{"compound": "SrCaLa4In2N2", "space_group": "I4/mmm", "system": "+3.6% uniaxial strain along [110], other dimensions held", "method": "CHGNet 0.3.0 (machine-learned potential)", "lowest zone-centre optic mode frequency (negative when imaginary) [cm^-1]": -328.0}
{"compound": "orthorhombic thallium bromide", "system": "holes", "method": "HSE06 + SOC", "(S²σ/τ)_max at T = 300 K [×10¹⁰ W/(m K² s)]": 6.1, "(S²σ/τ)_max at T = 600 K [×10¹⁰ W/(m K² s)]": 21, "(S²σ/τ)_max at T = 900 K [×10¹⁰ W/(m K² s)]": 44}
{"compound": "AcSCl", "space_group": "F-43m", "system": "-1% biaxial strain parallel to (111)", "method": "r2SCAN", "remark": "without LO-TO splitting", "highest Γ-point phonon frequency [cm^-1]": 225}
{"compound": "ScTiB2O6", "space_group": "P2_1/c", "system": "temperature: 300, grain: 20", "method": "Boltzmann equation in r2SCAN", "mean relative spectral width of the phonon modes at 300 K from Boltzmann transport theory at the r²SCAN level [%]": 0.94, "coherence fraction κC/(κP + κC) at 300 K from r2SCAN BTE calculations [%]": 3.62}
{"compound": "TaHfK2O6", "space_group": "Fm-3m", "system": "Ca substitutional on K, 1 out of 8", "method": "TM", "DOS within ~0.4 eV of EF [states/eV per atom]": 0.406}
{"compound": "BiLi2NaBr6", "space_group": "R-3", "system": "+0.75% biaxial strain parallel to (0001)", "method": "r2SCAN", "remark": "without LO-TO splitting", "highest Γ-point phonon frequency [cm^-1]": 246}
{"compound": "cadmium thiogallate (CdGa2S4)", "experimental value": "band gap = 3.44 eV (single crystal, photoelectric measurements)", "method": "HSE06", "computed VBM–CBM gap [eV]": 3.3}
{"compound": "alpha-quartz silica", "system": "complex of a Mg substitutional on Si and a C substitutional on Si", "method": "HSE06", "remark": "C_Si–Mg_Si(+2) can rearrange into a lower defect; the host may rearrange around C_Si–Mg_Si(+2); C_Si–Mg_Si can rearrange into a lower defect; the host may rearrange around Mg_Si(+1); a lower state of Mg_Si(+1) may be missing", "association energy (Fermi energy at the valence band edge, positive = bound) [eV]": 1.28}
{"compound": "Mg5BaSi3", "space_group": "Cmcm", "system": "600 K", "method": "r2SCAN", "third- to second-order force ratio F3/F2 in percent at classical thermal displacements": 28, "Γ_4ph as a percentage of Γ_total for heat-carrying phonons": 14, "percentage of lattice thermal conductivity from wave-like tunnelling": 40}
{"compound": "zirconium diselenide (ZrSe2)", "space_group": "P2_1/m", "method": "r2SCAN", "effective mass of electrons at an angle of 4° to the crystallographic c axis [m_0]": 0.18, "b-axis electron effective mass [m_0]": 1.4, "electron effective mass m* along a direction tilted 4° from the reciprocal axis a* [m_0]": 1.7}
{"compound": "KVI4", "space_group": "P-1", "method": "HSE06", "max abs(m) in V atomic spheres [μB]": 2.02}
{"compound": "CdCu2GeS2Se2", "space_group": "Fmm2", "method": "LAK", "remark": "doubtful: it includes the strain energy of another functional's geometry", "formation enthalpy [eV atom⁻¹]": -0.5}
{"compound": "HfMg2O4", "space_group": "C2/m", "system": "Hf-on-Mg antisite defect", "method": "r2SCAN with HSE06 band edges", "remark": "further charges may be stable", "unpaired electron number in the q = +2 state": 0.00, "unpaired electron number in the q = +1 state": 1, "unpaired electron number in the q = 0 state": 0.00}
{"compound": "PtSi3As2", "space_group": "P1", "system": "Sn substitutional on As, Wyck. 1a, frac. coords. 0.44 0.69 0.31, most defect-favoring growth limit", "method": "r2SCAN with HSE06 band edges", "energy of formation for net charge 0 with the electron chemical potential at the VBM [eV]": 1.52, "energy of formation for net charge -1 with the electron chemical potential at the VBM [eV]": 1.53}
{"compound": "TaY2N3O", "space_group": "Immm", "system": "at 15 GPa", "method": "N12-SX", "computed min. direct gap [eV]": 1.183}
{"compound": "Au4Pd5Ca2", "space_group": "Fmmm", "method": "r2SCAN", "shortest Pd–Pd distance [Å]": 2.66, "minimum Pd–Au interatomic distance [Å]": 2.67, "minimum Ca–Au interatomic distance [Å]": 3.08}
{"compound": "CuPt4Fe3", "space_group": "P4/mmm", "method": "r2SCAN", "energy released in the reaction with solid sulfur [eV per S atom]": 0.79, "weight gain in the first step of sulfur uptake [%]": 19.0}
{"compound": "YAu4In", "space_group": "P4/mmm", "method": "r2SCAN", "shortest Au–Au distance [Å]": 2.90, "minimum Au–In interatomic distance [Å]": 2.93, "minimum Y–Au interatomic distance [Å]": 3.01}
{"compound": "IrSbAs", "space_group": "P2_1/c", "system": "Si substitutional on As, under the most favorable growth conditions for the defect", "method": "r2SCAN with HSE06 band edges", "energy of formation for net charge 0 with the electron chemical potential at the VBM [eV]": 0.93, "energy of formation for net charge -1 with the electron chemical potential at the VBM [eV]": 0.93}
{"compound": "K2Sn(SO4)2", "space_group": "R-3m", "method": "r2SCAN", "electric field gradient (EFG) Vzz at potassium nuclei [×10²¹ V/m²]": -0.70, "(Vxx − Vyy)/Vzz at the K site": 0.00, "K quadrupolar coupling magnitude [MHz]": 1.02, "maximum potassium nuclear quadrupole resonance (NQR) frequency [MHz]": 0.508, "electric field gradient (EFG) Vzz at tin nuclei [×10²¹ V/m²]": -6.15, "(Vxx − Vyy)/Vzz at the Sn site": 0.00}
{"compound": "Ni3Mg4CuO8", "space_group": "C2/m", "system": "start: HSE06", "method": "spin-polarised G0W0@HSE06 (with r2SCAN+U's spin-orbit coupling added)", "SOC-corrected G₀W₀ bandgap (HSE06 starting point) [eV]": 4.61, "conduction band edge spin splitting (HSE06+G0W0 with SOC) [eV]": 0.95, "energy of the lowest unoccupied d state above the CBM (G0W0 on HSE06, with SOC) [eV]": 0.00}
{"compound": "C4H8N2O2S", "space_group": "P-1", "method": "r2SCAN+rVV10", "average electron effective mass [m_0]": 4.60}
{"compound": "Al2CuPt2Ru", "space_group": "P-4m2", "method": "r2SCAN", "phonon contribution to the basal-plane electrical resistivity at 300 K [μΩ cm]": 27.84, "c-axis ρe-ph at 300 K [μΩ cm]": 85.55, "electron-phonon coupling parameter": 0.255, "electron MFP at 300 K [nm]": 6.088}
{"compound": "AlGa6Y", "space_group": "P4/mmm", "method": "r2SCAN", "average Bader volume of Y [Å³]": 15.7, "average Bader volume of Ga [Å³]": 19.7, "average Bader volume of Al [Å³]": 13.2}
{"compound": "NaAg2F3", "space_group": "Pmmn", "method": "HSE06", "computed VBM–CBM gap [eV]": 2.1}
{"compound": "MoBO3", "space_group": "R-3c", "system": "temperature: 300", "method": "Boltzmann equation in the hybrid HSE06", "remark": "without scattering by spins", "average lattice thermal conductivity at 300 K from the Boltzmann transport equation (HSE06) [W m⁻¹ K⁻¹]": 36.16, "smallest eigenvalue of κ_lat (HSE06, phonon BTE, T = 300 K) [W m⁻¹ K⁻¹]": 33.37, "κL,max/κL,min at 300 K (HSE06, BTE)": 1.13}
{"compound": "germanium ditelluride (GeTe2)", "space_group": "P-3m1", "system": "wavelength: 633, thickness: 10", "method": "r2SCAN", "minimum plasma frequency over polarization directions [eV]": 7.70, "Ep,mid/Ep,max of the three principal plasma energies": 0.85, "spectral reflectance at 633 nm [%]": 89, "localised surface plasmon Q factor (−ε1/ε2) for 633 nm light": 3.30, "CIE 1976 lightness (L*)": 90, "a*": 6}
{"compound": "Ni12Zn6GdNaO32", "space_group": "P1", "method": "r2SCAN+U", "formation enthalpy [eV atom⁻¹]": -1.1}
{"compound": "BaSi2As2", "space_group": "P4_2mc", "system": "600 K", "method": "r2SCAN+rVV10", "κL along a [W m⁻¹ K⁻¹]": 1.4, "κL,b [W m⁻¹ K⁻¹]": 1.4, "lattice part of the thermal conductivity along c [W m⁻¹ K⁻¹]": 1.3}
{"compound": "In4ScCa3", "space_group": "P4/mmm", "method": "r2SCAN", "remark": "metallic, and in good metals electrons carry most of the heat", "bulk/shear modulus ratio": 1.75, "longitudinal speed of sound [km/s]": 4.00, "speed of sound (transverse waves) [km/s]": 2.28, "average acoustic velocity [km/s]": 2.53, "TD [K]": 252, "κph,min [W m⁻¹ K⁻¹]": 0.53}
{"compound": "Ca2Ga2Se2S3", "space_group": "P-3m1", "method": "r2SCAN+rVV10 shifted to the HSE06 gap", "zero-frequency electronic refractive index": 2.34, "ε_inf": 5.49, "index of refraction at 589 nm": 2.48, "birefringence Δn at long wavelengths": 0.025, "birefringence at 589 nm": 0.032, "E_onset (direct absorption, α = 1/μm) [eV]": 2.47}
{"compound": "MoCe4O10", "space_group": "R-3m", "method": "r2SCAN+U", "Curie temp. [K]": 18, "T_MFA [K]": 38, "Curie–Weiss θ [K]": 38, "width of the magnon spectrum [meV]": 15}